Computed values

At the r2SCAN level, MgBe2S3 (Cc) (at 600 K) shows a cubic forces at classical thermal displacements percent of harmonic of 24, a four phonon percent of heat carrying phonons scattering of 9 and a tunnelling percent of conductivity of 5.